1. C3H3BrN2S3 (P21/m), -1.5% biaxial strain in the (001) plane, other dimensions held: HSE06+D3(BJ) calculated direct band gap 2.306 eV
2. CdCs₂F₅ (P4/mmm, tetragonal): DFT (r2SCAN) spontaneous magnetization 0.063 T, spin polarisation P(EF) -100 %
3. Al₂As₂MgSe (Imm2, orthorhombic), temperature: 300: r2SCAN+rVV10 largest eigenvalue of κ_lat (r2SCAN, phonon BTE, T = 300 K) 33.94 W m-1 K-1, isotropic average of the lattice thermal conductivity tensor at 300 K without isotopic disorder (phonon Boltzmann equation, r2SCAN meta-GGA) 29.30 W m-1 K-1, four-phonon contribution to the total scattering rate of heat-carrying phonons at 300 K (BTE, r2SCAN) 10.5 %, cutoff MFP giving half of the total lattice thermal conductivity at 300 K by the BTE with the r2SCAN meta-GGA 201.2 nm, κph,a (300 K, r2SCAN BTE) 33.94 W m-1 K-1, lattice contribution to the thermal conductivity along b at 300 K (Boltzmann transport, r2SCAN meta-GGA) 23.67 W m-1 K-1
4. AlCeKS₄ (P2₁/m, monoclinic): r2SCAN+rVV10 b-axis hole effective mass 0.26 m_e, a-axis hole mass mh,a 1.4 m_e, out-of-plane hole effective mass (⊥ ab) 9.1 m_e
5. amorphous Ge₀.₂₅Sb₀.₃₅Se₀.₄: r2SCAN+rVV10 (remark: a learned potential made the glass; this method failed its lab check; its conductivities tend to be low) thermal conductivity (Allen-Feldman, 600 K) 0.165 W m-1 K-1
6. AlCl₅Y₄ (C2/m, monoclinic), (0 1 0) slab, t_film = 7.5 Å: HISS surface electron affinity χ 2.5 eV
7. Zr4TaN4 (I4/m): r2SCAN+rVV10 net magnetization 0.0 μ_B/atom
8. Ba₃Cu₂Mg₂P₄ (P3̄m1, trigonal): r2SCAN+SOC (remark: The undoped crystal's own electrons and holes change the coefficient by 10 μV/K or more up to 10¹⁸ per cm³ at 300 K, up to 10¹⁹ at 600 K and up to 10²⁰ at 900 K, and the second set's often at heavier doping and lower temperature too. Those values hang on the gap, and on giving electrons and holes the same relaxation time. r2SCAN usually makes a gap too narrow. HSE06 gives these bands a gap of 0.72 eV) σ/τ (undoped, 300 K) 0.025 ×10¹⁸ per Ω m s, σ/τ (undoped, 600 K) 0.69 ×10¹⁸ per Ω m s, σ/τ (undoped, 900 K) 2.5 ×10¹⁸ per Ω m s
9. BaCa₂MgO₈Si₂ (P3̄, trigonal), V_O defect, at (x, y, z) = (0.12, 0.35, 0.68), Wyckoff 6g: r2SCAN with HSE06 band edges (remark: further charges may be stable) (0/+2) transition level above the valence band 3.46 eV, (0/+2) transition level below the conduction band 3.47 eV, (-1/0) acceptor level above the valence band 6.62 eV, (-1/0) acceptor level below the conduction band 0.31 eV, (-2/-1) double acceptor level above the valence band 6.65 eV, (-2/-1) double acceptor level below the conduction band 0.28 eV
10. CuO₄Sr (P1̄, triclinic): DFT (PBEsol) (remark: doubtful: it relaxed to a cell whose proportions differ from the given one's by over 8%) E_form -1.3 eV/atom
11. AsAuC₂Sc₄ (P6̄m2, hexagonal): DFT (r2SCAN) DOS at EF with SOC 0.49 per eV per atom
12. CaY(BO3)(CO3) (P2/c): DFT (r2SCAN) ρ 3.37 g cm⁻³, energy relative to the most stable decomposition products 40 meV/atom, cohesive energy per atom 6.57 eV/atom